Simulation summary

[r2SCAN] Hf6Pd7Ga16 (Fm-3m): shear modulus of elasticity = 52.3 GPa, elastic modulus (E) = 139 GPa, Poisson ratio = 0.33, calculated density = 10.3 g/cm3, B = 136 GPa, AU = 0.06
[r2SCAN+rVV10] Y₂AsTe (P6₃/mmc): shear modulus of elasticity = 48.6 GPa, elastic modulus (E) = 120 GPa, Poisson ratio = 0.24, calculated density = 5.91 g/cm3, B = 75.9 GPa, AU = 0.29
[r2SCAN] Nb₃CoB₇ (Cmcm): shear modulus of elasticity = 195 GPa, elastic modulus (E) = 477 GPa, Poisson ratio = 0.23, calculated density = 6.89 g/cm3, B = 289 GPa, AU = 0.01
[r2SCAN] YAuAl₄Si₂ (R-3m): shear modulus of elasticity = 55.4 GPa, elastic modulus (E) = 139 GPa, Poisson ratio = 0.26, calculated density = 4.82 g/cm3, B = 94.6 GPa, AU = 0.25
[r2SCAN+rVV10] Rb2TeSe4 (C2/m): shear modulus of elasticity = 11.9 GPa, elastic modulus (E) = 30.0 GPa, Poisson ratio = 0.26, calculated density = 4.57 g/cm3, B = 20.2 GPa, AU = 0.92
[r2SCAN] Bi₆O₈S (R-3): shear modulus of elasticity = 22.2 GPa, elastic modulus (E) = 47.2 GPa, Poisson ratio = 0.06, calculated density = 8.37 g/cm3, B = 18.0 GPa, AU = 0.65
[r2SCAN+rVV10] PaS₃ (P2₁/m): shear modulus of elasticity = 21.9 GPa, elastic modulus (E) = 55.8 GPa, Poisson ratio = 0.28, calculated density = 5.95 g/cm3, B = 30.5 GPa, AU = 5.3
[r2SCAN+rVV10] SrZrSb₂ (R-3m): shear modulus of elasticity = 33.0 GPa, elastic modulus (E) = 83.1 GPa, Poisson ratio = 0.26, calculated density = 5.85 g/cm3, B = 57.7 GPa, AU = 1.9
[r2SCAN] BaRhP (P2₁3): shear modulus of elasticity = 31 GPa, elastic modulus (E) = 83 GPa
[r2SCAN] YPd₂GaSi (P4/nmm): shear modulus of elasticity = 42.5 GPa, elastic modulus (E) = 115 GPa, Poisson ratio = 0.35, calculated density = 7.52 g/cm3, B = 131 GPa, AU = 0.30
[r2SCAN] Mg₂Al₃TiS₈ (R-3m): shear modulus of elasticity = 32.5 GPa, elastic modulus (E) = 86.6 GPa, Poisson ratio = 0.33, calculated density = 2.68 g/cm3, B = 85.5 GPa, AU = 1.8
[r2SCAN+rVV10] Ag₃InAl₂Se₆ (I-4): shear modulus of elasticity = 14.2 GPa, elastic modulus (E) = 39.3 GPa, Poisson ratio = 0.39, calculated density = 5.28 g/cm3, B = 57.8 GPa, AU = 0.64
[r2SCAN] SrMg3Zn3 (P63/m): shear modulus of elasticity = 12.2 GPa, elastic modulus (E) = 33.0 GPa, Poisson ratio = 0.35, calculated density = 3.83 g/cm3, B = 34.5 GPa, AU = 1.7
[r2SCAN+rVV10] ScTe₂ (Immm): shear modulus of elasticity = 29 GPa, elastic modulus (E) = 74 GPa
[r2SCAN+rVV10] CsGa₃Zr₃Te₃ (Immm): shear modulus of elasticity = 26 GPa, elastic modulus (E) = 65 GPa
[r2SCAN] Sc2Sn3 (Fdd2): shear modulus of elasticity = 20.7 GPa, elastic modulus (E) = 56.5 GPa, Poisson ratio = 0.37, calculated density = 6.37 g/cm3, B = 70.4 GPa, AU = 1.5
[r2SCAN] Zn(OH)2 (P212121): shear modulus of elasticity = 17.0 GPa, elastic modulus (E) = 45.3 GPa, Poisson ratio = 0.33, calculated density = 3.18 g/cm3, B = 43.4 GPa, AU = 0.70; vs observed: density 3.05 g/cm³ (288 to 298 K)
[r2SCAN] Ba₃Y₂O₅F₂ (I4/mmm): shear modulus of elasticity = 38 GPa, elastic modulus (E) = 100 GPa
[r2SCAN+rVV10] NiSO₃·5H₂O (P1): shear modulus of elasticity = 20 GPa, elastic modulus (E) = 51 GPa
[r2SCAN+rVV10] La₄C₂Cl₅ (Immm): shear modulus of elasticity = 25.5 GPa, elastic modulus (E) = 64.7 GPa, Poisson ratio = 0.27, calculated density = 4.67 g/cm3, B = 46.0 GPa, AU = 0.82
[r2SCAN] ordered Sr₀.₅Ca₀.₅S (P4/mmm): shear modulus of elasticity = 38 GPa, elastic modulus (E) = 94 GPa
[r2SCAN] Ba₄Au₃Ga (Pmm2): shear modulus of elasticity = 11.3 GPa, elastic modulus (E) = 30.2 GPa, Poisson ratio = 0.33, calculated density = 7.35 g/cm3, B = 29.5 GPa, AU = 0.22
[r2SCAN] Zr₃Ti₂Zn₃ (Immm): shear modulus of elasticity = 44.7 GPa, elastic modulus (E) = 118 GPa, Poisson ratio = 0.32, calculated density = 6.43 g/cm3, B = 111 GPa, AU = 2.0
[r2SCAN+rVV10] RbCeTe₂ (R-3m): shear modulus of elasticity = 16.5 GPa, elastic modulus (E) = 41.5 GPa, Poisson ratio = 0.26, calculated density = 5.02 g/cm3, B = 28.6 GPa, AU = 1.1